Calculated properties

We ran r²SCAN+U on La₂NiCoO₆ (P2₁/c) and found that its unit cell volume (Z = 2) is 229.6 Å³ and its volume per atom is 11.48 Å³.
We ran r²SCAN+rVV10 on LiGeON (Pca2₁) and found that its unit cell volume (16 atoms) is 172.0 Å³.
When SnGeSSe₃ (P3m1) is calculated with r²SCAN+D3(BJ), the volume of the unit cell is 284.3 Å³ and the number of formula units Z is 2.
When Ta₄VMo (P4/mmm) is calculated with r2SCAN, the unit-cell volume is 100.9 Å³ and the number of atoms in the cell is 6.
When potassium niobium oxide (KNbO₃) (Amm2) is calculated with PET-OMat-S (machine-learned potential), the cell volume V (10 atoms) is 137.3 Å³.
When Cd₃TeS₂ (Cmc2₁) is calculated with HSE06, the unit cell volume (Z = 4) is 681.8 Å³.
We ran PBE on magnesium tin nitride (MgSnN₂) (R3m) and found that its unit cell volume (hexagonal axes, Z = 3) is 173.6 Å³ and its volume per atom is 14.47 Å³.
When CaCu2GeS4 (I222) is calculated with PET-OMat-S (machine-learned potential), the conventional cell volume (16 atoms) is 332.5 Å³ and the volume per atom is 20.78 Å³.
When Cs₂ZnSn₃Se₈ (P2₁2₁2₁) is calculated with PBEsol, the volume of the unit cell (56 atoms) is 1797 Å³.
When LiAgO₂ (Pmna) is calculated with HSE06, the unit cell volume (Z = 2) is 92.23 Å³.
We ran PW91 on Cs₂ZnS₂O₆ (R3̄m) and found that its cell volume (hexagonal axes) is 608.3 Å³ and its number of formula units Z is 3.
We ran PBE on BaSrBi (Imm2) and found that its cell volume V is 519.9 Å³, its number of formula units Z is 4 and its volume per atom is 43.33 Å³.
We ran PBE on lithium hydroxide (LiOH) (P4/nmm) and found that its cell volume V (6 atoms) is 58.56 Å³.
We ran r2SCAN on dhcp aluminum and found that its volume of the conventional unit cell (4 atoms) is 63.97 Å³.
We ran PBEsol on InBi2Se4 (Pbam) and found that its conventional cell volume is 370.8 Å³, its number of atoms in the cell is 14 and its volume per atom is 26.49 Å³.
When Zn₃BeS₄ (I4̄2m) is calculated with r²SCAN+rVV10, the conventional cell volume is 287.4 Å³ and the number of formula units Z is 2.